DFT results

compound & symmetry & theory & remark & result \\
\hline
Na2AgCl3 & Immm & r2SCAN+rVV10 & - & E_f -1.65 eV/atom \\
CaMn2SnO6 & R3, rhombohedral & r2SCAN+U & - & electron effective mass in the ab plane 2.4 m_0; electron effective mass along [001] 1.5 m_0 \\
CaFe(NO)(CN)5·4H2O & P-1, triclinic & r2SCAN+rVV10 & - & computed VBM–CBM gap 2.70 eV \\
SbS2 & C2/m, monoclinic & r2SCAN+rVV10 & without LO-TO splitting & ω_max(Γ) 479 1/cm \\